Computed values

- CaPd2AsP3 [Imm2, orthorhombic], biaxially strained by +2.4% in the (001) plane, cell otherwise fixed: PET-OMat-S (machine-learned potential) lowest optical phonon at the zone centre (negative if imaginary) 50.22 cm⁻¹
- CdHg3Zn2Se6 [P3m1, trigonal]: Stillinger-Weber (force field) lowest optical phonon at the zone centre (negative if imaginary) 23.01 cm⁻¹
- CO2 [Pnma, orthorhombic], external pressure of 1 GPa: r2SCAN+D3(BJ) lowest optical phonon at the zone centre (negative if imaginary) 53.59 cm⁻¹
- Cd5HgSe6 [P31m, trigonal]: r2SCAN meta-GGA lowest optical phonon at the zone centre (negative if imaginary) 29.05 cm⁻¹, mean lattice thermal conductivity at 300 K 2.107 W/(m K), lattice thermal conductivity along the c axis at 300 K 2.375 W/(m K)
- HgZnSeTe [P3m1, trigonal]: Stillinger-Weber (force field) lowest optical phonon at the zone centre (negative if imaginary) 22.48 cm⁻¹
- YZrCu2 [Fm-3m, cubic]: HSE06 hybrid DFT (remark: doubtful) lowest optical phonon at the zone centre (negative if imaginary) 83.25 cm⁻¹
- Rb2HfCl4Br2 [I4/m, tetragonal]: PET-OMat-S+D3(BJ) (machine-learned potential) lowest optical phonon at the zone centre (negative if imaginary) 33.21 cm⁻¹
- CdZn2In2O6 [R3m], at 10 GPa: HSE06 hybrid DFT lowest optical phonon at the zone centre (negative if imaginary) 37.87 cm⁻¹